{"compound": "Ti2VSi3", "space_group": "Amm2", "system": "at 12 GPa", "method": "PBEsol+DMFT", "Sommerfeld coefficient γ [mJ/(mol K²)]": 10.734}
{"compound": "Hf3NbRu4", "space_group": "Pmmm", "method": "DFT-r2SCAN", "energy above hull (E_hull) [meV per atom]": 28, "energy of cohesion [eV per atom]": 7.04, "N(E_F) [per eV per atom]": 0.47, "band-structure Sommerfeld coefficient γ_band [mJ/(mol K²)]": 8.80, "ρ_calc [g/cm^3]": 12.95, "formation enthalpy with spin-orbit coupling [eV per atom]": -0.706}
{"compound": "W3Te4", "space_group": "R-3", "method": "r²SCAN+rVV10", "energy above hull (E_hull) [meV per atom]": 43, "energy of cohesion [eV per atom]": 5.08, "N(E_F) [per eV per atom]": 0.33, "band-structure Sommerfeld coefficient γ_band [mJ/(mol K²)]": 5.46, "ρ_calc [g/cm^3]": 9.81, "formation enthalpy with spin-orbit coupling [eV per atom]": -0.043}
{"compound": "UCo4B", "space_group": "P6/mmm", "method": "DFT-r2SCAN", "energy above hull (E_hull) [meV per atom]": 12, "energy of cohesion [eV per atom]": 5.29, "N(E_F) [per eV per atom]": 1.02, "band-structure Sommerfeld coefficient γ_band [mJ/(mol K²)]": 14.40, "ρ_calc [g/cm^3]": 11.22, "formation enthalpy with spin-orbit coupling [eV per atom]": -0.223}